LaBN2 in P-1
functional: r²SCAN
me* (31° from [100]): 1.0 m_e
effective mass of electrons (9° from the normal to the a–c plane): 1.5 m_e
me* at 31° from c: 4.8 m_e

SrLa3 in P4/mmm
functional: r²SCAN
ħω_p: 2.95 eV
r.m.s. Fermi speed: 3.13 ×10⁵ m/s
electrical resistivity times electron MFP: 18.9 ×10⁻¹⁶ Ω m²
minimum plasma frequency: 1.82 eV
ħω_p (max): 3.38 eV
figure of merit ρλ along the optimal transport axis: 14.7 ×10⁻¹⁶ Ω m²

Ti4CAs2N in P-3m1
functional: r²SCAN
C-site Vzz: 0.20 ×10²¹ V/m²
EFG asymmetry parameter η at the C site: 0.00
As-site Vzz: -9.03 ×10²¹ V/m²
EFG asymmetry parameter η at the As site: 0.00
size of the As NMR quadrupolar coupling CQ: 67.9 MHz
highest nuclear quadrupole resonance frequency of arsenic: 34.0 MHz

ordered K1.5Na0.5HOCl in Pm
functional: LDA
remark: doubtful: it includes the strain energy of another functional's geometry
mixing enthalpy with respect to P21/m K2HOCl and P21/m Na2HOCl: 11.84 meV/atom

BaNiPu2S4 in Cmcm
functional: r²SCAN
Ba-site Vzz: -5.47 ×10²¹ V/m²
EFG asymmetry parameter η at the Ba site: 0.81
size of the Ba NMR quadrupolar coupling CQ: 31.2 MHz
highest nuclear quadrupole resonance frequency of barium: 17.2 MHz
Ni-site Vzz: -2.05 ×10²¹ V/m²
EFG asymmetry parameter η at the Ni site: 0.96

SmRbS2 in R-3m, T = 300 K
functional: r2SCAN+rVV10
phononic part of the thermal conductivity: 4.1 W m⁻¹ K⁻¹
κ_lat without phonon-isotope scattering: 4.2 W m⁻¹ K⁻¹
polycrystalline lattice thermal conductivity (100 nm grain size): 2.9 W m⁻¹ K⁻¹
thermal diffusivity due to phonons: 2.9 mm²/s
isochoric heat capacity Cv: 1.39 MJ/(m³ K)
heat-capacity-weighted anharmonic phonon linewidth as a percentage of frequency: 1.7

Hg2CdO6S in P-1, electrons
functional: HSE06 + spin-orbit coupling
thermopower S with 1e+18 carriers/cm³ at 600 K: -494 uV/K
thermopower S with 1e+19 carriers/cm³ at 600 K: -299 uV/K
thermopower S with 1e+20 carriers/cm³ at 600 K: -125 uV/K

CoMn4Hf5 in P4/mmm
functional: r²SCAN
total magnetic moment per atom: 0.53 Bohr magnetons per atom